First-principles data

Compound  Space group  System  Theory  Remark  Result
ZnGaInO4  #10  vacancy–vacancy defect pair (Vac(Ga)–Vac(O)), ordered alloy structure  PBE0  v_Ga can rearrange into a lower defect  E_b for Vac(Ga)[3-] + Vac(O)[2+] -> (Vac(Ga)–Vac(O))[-] (isolated defects minus complex) 3.11 eV
monoclinic ZrO2  #14  C–vacancy defect pair (C(O)–Vac(O))  PBE0  C_O–v_O(+8) is lower with its parts further apart; the host may rearrange around C_O–v_O(+8); C_O–v_O(+8) may not be converged; C_O(+6) may not be converged  E_b for C(O)[6+] + Vac(O)[2+] -> (C(O)–Vac(O))[8+] (isolated defects minus complex) -2.09 eV
ZrHfO4  #7  Al–Si defect pair (Al(Zr)–Si(Hf)), ordered alloy structure  HSE06 hybrid DFT  the host may rearrange around Al_Zr–Si_Hf(+2); the host may rearrange around Al_Zr(+1)  E_b for Al(Zr)[+] + Si(Hf)[+] -> (Al(Zr)–Si(Hf))[2+] (isolated defects minus complex) 0.77 eV
monoclinic HfO2  #14  Mg–Ti defect pair (Mg(Hf)–Ti(Hf))  r2SCAN meta-GGA  Mg_Hf–Ti_Hf(-4) may not be converged  E_b for Mg(Hf)[2-] + Ti(Hf)[2-] -> (Mg(Hf)–Ti(Hf))[4-] (isolated defects minus complex) -0.68 eV